Q: What does r2SCAN+U give for SrMn(PO4)2 (space group P-3) (600 K)?
A: The frequency at which the normalised accumulated lattice thermal conductivity reaches 50% is 158 cm-1 and the frequency at which the normalised accumulated lattice thermal conductivity reaches 90% is 501 cm-1.

Task: estimate the DFT (r2SCAN) result for Sc4O5 (space group I4/m).
Answer: reflectance at a wavelength of 450 nm 8 %, reflectance at a wavelength of 550 nm 54 %, reflectance at a wavelength of 633 nm 65 % and reflectance at a wavelength of 650 nm 67 %

Q: What does hybrid DFT (HSE06) give for CsCrVCl6 (space group P312)?
A: The calculated direct gap Eg^dir is 2.02 eV.

Task: estimate the DFT (r2SCAN) result for MgIn2Ga6 (space group P6/mmm).
Answer: first-neighbor distance r(Ga–Ga) 2.46 Å, first-neighbor distance r(Mg–Ga) 3.19 Å and first-neighbor distance r(In–Ga) 3.20 Å

Q: What does DFT (r2SCAN) give for AlCrS3 (space group Pnma) (600 K)?
A: The third- to second-order force ratio F3/F2 in percent at classical thermal displacements is 22, the percentage of the inverse lifetime of heat-carrying phonons due to four-phonon collisions is 11 and the percentage of lattice thermal conductivity from wave-like tunnelling is 2.

Task: estimate the r2SCAN with HSE06 band edges result for a vacancy on the O sublattice in dimagnesium silicate (Mg2SiO4) (space group Cmc21) (on the 4a site, fractional coordinates 0, 0.29, 0.64) (remark: further charges may be stable).
Answer: full width at half maximum of the emission band at 300 K for hole capture at charge +1 0.88 eV

Task: estimate the DFT (r2SCAN) result for NaCoZnH6 (space group P312).
Answer: electric field gradient Vzz at H 1.06 ×10²¹ V/m², EFG asymmetry parameter η at the H site 0.54, H quadrupolar coupling constant CQ (absolute value) 0.074 MHz and highest nuclear quadrupole resonance frequency of hydrogen 0.065 MHz

Task: estimate the r2SCAN shifted to the HSE06 gap result for CmCd3P3 (space group P63/mmc).
Answer: long-wavelength refractive index 3.38, high-frequency relative permittivity 11.4, refractive index n (λ = 589 nm) 4.36, birefringence Δn at long wavelengths 0.193, double refraction for 589 nm light 0.380 and direct absorption onset at α = 1 μm⁻¹ 1.61 eV

Task: estimate the r2SCAN+rVV10 result for a Ni(111) contact to 1L-antimonene.
Answer: unrelaxed separation energy per unit area 1.616 J/m², interlayer distance 2.245 Å, WF of the contact 4.946 eV and vacuum level change (sheet-covered minus bare surface) -0.534 eV

Task: estimate the r2SCAN with HSE06 band edges result for N on Se's site in Cu2CdSiSe4 (space group Pmn21) (site 2a at 0 0.29 0.16, in the growth that favours it most) (remark: further charges may be stable).
Answer: E_form (EF at midgap) 2.58 eV

Q: What does hybrid DFT (HSE06) give for C16H32CoN6O14 (space group P-1)?
A: The calculated energy gap is 3.90 eV.

Q: What does r2SCAN+rVV10 give for Na3Mn4Te6 (space group C2/m)?
A: The unscreened plasma frequency is 1.75 eV, the rms Fermi velocity ⟨v_F²⟩^(1/2) is 3.49 ×10⁵ m/s, the product of electrical resistivity ρ and carrier mean free path λ is 60.0 ×10⁻¹⁶ Ω m², the ωp,min is 0.40 eV, the maximum plasma energy ħω_p is 2.19 eV and the ρλ product along the best axis is 38.0 ×10⁻¹⁶ Ω m².

Task: estimate the r2SCAN+rVV10 result for ordered Mg0.25Cd0.75Te (space group Amm2).
Answer: bulk elastic modulus 42 GPa

Q: What does BEEF-vdW give for HfPt2Ag (space group I4/mmm)?
A: The electronic DOS in a window of about ±0.2 eV centered on the Fermi energy is 0.345 states/eV per atom, the mean Fermi velocity ⟨vF⟩ is 6.001 10⁵ m/s, the Drude plasma energy ħω_p averaged over directions is 4.803 eV, the ab-plane unscreened plasma frequency is 4.194 eV, the Drude plasma energy ħω_p along the c axis is 5.834 eV and the orientationally averaged ρλ figure of merit is 14.72 10⁻¹⁶ Ω m².

Task: estimate the DFT (r2SCAN) result for Cu2HgSiSe3S (space group Pmn21).
Answer: volumetric mass density 5.98 g cm⁻³, decomposition energy (negative if stable) 8 meV per atom and E_coh 3.32 eV/atom

Task: estimate the hybrid DFT (HSE06) result for Rb2K5O2Br3 (space group I4/mmm).
Answer: calculated direct gap Eg^dir 2.13 eV

Task: estimate the DFT (r2SCAN) result for Sr3Ta4O12 (space group Im-3).
Answer: cell volume per atom 13.4 Å3/atom

Q: What does DFT (r2SCAN) give for Yb2O2(CN2) (space group P-3m1) (at 600 K)?
A: The third- to second-order force ratio F3/F2 in percent at classical thermal displacements is 22, the percentage of the inverse lifetime of heat-carrying phonons due to four-phonon collisions is 21 and the percentage of lattice thermal conductivity from wave-like tunnelling is 10.

Q: What does r2SCAN+rVV10 give for ordered Cs0.5Rb0.5InTe2 (space group P4/nbm)?
A: The bulk elastic modulus is 20 GPa.

Task: estimate the DFT (r2SCAN) result for ScMn2Fe4InSn5 (space group Amm2) (remark: the magnetic order is undecided).
Answer: magnetic moment 0.00 Bohr magnetons per atom

Task: estimate the r2SCAN+rVV10 result for Pt(NO2)2(NO3)6 (space group P-3) (NM calculation).
Answer: formation energy -0.25 eV/atom

Q: What does DFT (r2SCAN) give for the random-alloy phase of BxIr1−xAs (x = 0.967) (space group F-43m)?
A: The cell volume per atom is 13.9 Å3/atom.

Q: What does DFT (r2SCAN) give for Fe2Zn3 (space group I4/mmm)?
A: The avg. Bader charge (Fe) is 0.11 e and the avg. Bader charge (Zn) is -0.07 e.

Task: estimate the r2SCAN+U result for PbMn(SeO4)2 (space group R32).
Answer: Bader volume averaged over Pb sites 21.3 Å3, Bader volume averaged over Mn sites 10.9 Å3, Bader volume averaged over Se sites 8.1 Å3 and Bader volume averaged over O sites 14.3 Å3

Task: estimate the r2SCAN with hybrid band edges result for the amorphous Ga0.8Si0.2O1.6/GaN heterojunction (remark: a learned potential made the glass).
Answer: valence band offset (VBO, barrier for holes) 1.419 eV

Q: What does DFT (r2SCAN) give for the (010) surface of AgAlTeS (space group Cc)?
A: The surface formation energy is 0.35 J/m².

Q: What does DFT (r2SCAN) give for the 121Sb nuclear gamma resonance (NGR) spectrum of SrMoSbO6 (space group P-31c)?
A: The chemical isomer shift of antimony with respect to InSb is 6.99 mm/s, the Sb quadrupole interaction eQV_zz is -1.03 mm/s, the electric field gradient Vzz at Sb is 2.34 ×10²¹ V/m² and the EFG asymmetry parameter η at the Sb site is 0.08.

Task: estimate the MN12-SX result for SrMgAg2Ga2 (space group P-3m1).
Answer: calculated energy gap 0.00 eV

Task: estimate the DFT (r2SCAN) result for the (101) TaW3 surface (space group Immm) (top layer a half layer of W, then W and Ta).
Answer: mean tensile surface stress (τ11 + τ22)/2 3.6 N/m

Task: estimate the hybrid DFT (HSE06) result for C3H5F5N2O2V2 (space group P21).
Answer: calculated direct gap Eg^dir 4.44 eV

Task: estimate the DFT (r2SCAN) result for In2Ga4Al (space group Cmmm).
Answer: interband contribution to ε2 at 0.5 eV 257, interband contribution to ε2 at 0.75 eV 120, interband contribution to ε2 at 1 eV 88, interband contribution to ε2 at 1.25 eV 64, interband contribution to ε2 at 1.5 eV 41 and interband contribution to ε2 at 2 eV 14

Q: What does LAK give for Rh2Al3 (space group I4/mmm)?
A: The cell volume per atom is 14.0 Å3/atom.